Simulation summary

| Compound | Space group | Functional | Energy separation between the two highest valence bands [eV] |
|---|---|---|---|
| BaCaSiS4 | P2_1/m, No. 11 | r²SCAN+rVV10 | 0.14 |